Simulation summary

- tetragonal FePt3 (space group I4/mmm, tetragonal): r2SCAN conventional cell volume 117.7 Å³, number of formula units Z 2
- monoclinic NaFeSn2F11 (space group C2/m, monoclinic): PBE+U conventional cell volume 438.9 Å³, number of formula units Z 2
- rhombohedral CrVO3 (space group R-3, rhombohedral): PBE conventional cell volume (hexagonal axes) 295.8 Å³, number of formula units Z 6, volume per atom 9.860 Å³
- Cu: PET-OMAD-S (machine-learned potential) conventional cell volume 45.28 Å³, number of atoms in the cell 4
- tetragonal TaNi9Si2 (space group P4/mmm, tetragonal): r2SCAN conventional cell volume (12 atoms) 131.4 Å³, volume per atom 10.95 Å³
- TiRh6Al (space group P4/mmm): r2SCAN conventional cell volume 110.5 Å³, number of formula units Z 1
- Mg6Cu2AuBi3 (space group Immm): BEEF-vdW conventional cell volume 553.0 Å³, number of atoms in the cell 24
- IrTe2 (space group P-3m1): r2SCAN conventional cell volume 75.18 Å³, number of formula units Z 1